r2SCAN gives Zr2MnCu [Immm] (+3% biaxial strain in the (001) plane) a maximum first-shell bond length around copper of 3.320 Å and a strain along the (001) plane normal of -2.692 %.
r2SCAN predicts that NiCu9 [Cm, No. 8] (ε_[001] = -1%, uniaxial) has a maximum first-shell bond length around copper of 2.575 Å and an avg. transverse strain ε_T of 0.389 %.
r2SCAN predicts that Cu5In [C2/m, No. 12] (-3% equibiaxial strain in (001)) has a maximum first-shell bond length around copper of 2.731 Å and a strain along the (001) plane normal of 2.486 %.